Calculated properties

r2SCAN predicts that hexagonal MgCr6P4 (space group P-6m2) has an average Bader volume per Mg atom of 5.9 Å^3, an average Bader volume per Cr atom of 11.1 Å^3 and an average Bader volume per P atom of 20.0 Å^3.

r2SCAN gives hexagonal Ti6GaGe (space group P-6m2) an average Bader volume per Ti atom of 13.7 Å^3, an average Bader volume per Ga atom of 22.2 Å^3 and an average Bader volume per Ge atom of 23.7 Å^3.

r2SCAN+rVV10 gives trigonal TlCaAsI6 (space group P312) an average Bader volume per Tl atom of 32.9 Å^3, an average Bader volume per Ca atom of 14.5 Å^3, an average Bader volume per As atom of 18.5 Å^3 and an average Bader volume per I atom of 50.3 Å^3.

r2SCAN gives Ag2MgF4 (space group Cmmm) an average Bader volume per Ag atom of 18.0 Å^3, an average Bader volume per Mg atom of 4.4 Å^3 and an average Bader volume per F atom of 12.7 Å^3.

r2SCAN gives TiMn2AlC2 (space group P63/mmc) an average Bader volume per Ti atom of 7.8 Å^3, an average Bader volume per Mn atom of 11.2 Å^3, an average Bader volume per Al atom of 14.5 Å^3 and an average Bader volume per C atom of 10.4 Å^3.

r2SCAN gives Sr4Pt2Au (space group R-3m) an average Bader volume per Sr atom of 20.9 Å^3, an average Bader volume per Pt atom of 43.8 Å^3 and an average Bader volume per Au atom of 32.2 Å^3.

r2SCAN+rVV10 gives orthorhombic Ba2MgBiSb (space group Cmc2_1) an average Bader volume per Ba atom of 31.5 Å^3, an average Bader volume per Mg atom of 9.2 Å^3, an average Bader volume per Bi atom of 65.9 Å^3 and an average Bader volume per Sb atom of 55.9 Å^3.

r2SCAN predicts that monoclinic Li2CaCeS4 (space group P2/m) has an average Bader volume per Li atom of 4.0 Å^3, an average Bader volume per Ca atom of 12.9 Å^3, an average Bader volume per Ce atom of 18.2 Å^3 and an average Bader volume per S atom of 32.3 Å^3.

r2SCAN predicts that orthorhombic La5RuZn2 (space group Pbam) has an average Bader volume per La atom of 27.5 Å^3, an average Bader volume per Ru atom of 32.9 Å^3 and an average Bader volume per Zn atom of 31.9 Å^3.

r2SCAN gives orthorhombic CaYGa (space group Cmcm) an average Bader volume per Ca atom of 24.2 Å^3, an average Bader volume per Y atom of 33.7 Å^3 and an average Bader volume per Ga atom of 32.0 Å^3.

r2SCAN predicts that Zr4CoIr (space group I422) has an average Bader volume per Zr atom of 17.8 Å^3, an average Bader volume per Co atom of 19.7 Å^3 and an average Bader volume per Ir atom of 26.4 Å^3.

r2SCAN predicts that tetragonal Y2Ni4ZnSi3 (space group P-4m2) has an average Bader volume per Y atom of 14.4 Å^3, an average Bader volume per Ni atom of 15.0 Å^3, an average Bader volume per Zn atom of 13.5 Å^3 and an average Bader volume per Si atom of 15.8 Å^3.

r2SCAN predicts that ScZrNiSi2 (space group C2/m) has an average Bader volume per Sc atom of 10.6 Å^3, an average Bader volume per Zr atom of 15.6 Å^3, an average Bader volume per Ni atom of 15.2 Å^3 and an average Bader volume per Si atom of 19.3 Å^3.

r2SCAN gives D022 HfAl3 (space group I4/mmm) an average Bader volume per Hf atom of 17.0 Å^3 and an average Bader volume per Al atom of 17.0 Å^3.

r2SCAN+rVV10 gives triclinic C13H11NO5S (space group P-1) an average Bader volume per C atom of 8.9 Å^3, an average Bader volume per H atom of 6.0 Å^3, an average Bader volume per O atom of 17.6 Å^3, an average Bader volume per N atom of 9.5 Å^3 and an average Bader volume per S atom of 24.9 Å^3.

r2SCAN+U predicts that Ba4CuIr2O9 (space group P1) has an average Bader volume per Ba atom of 23.0 Å^3, an average Bader volume per Cu atom of 12.2 Å^3, an average Bader volume per Ir atom of 11.7 Å^3 and an average Bader volume per O atom of 13.1 Å^3.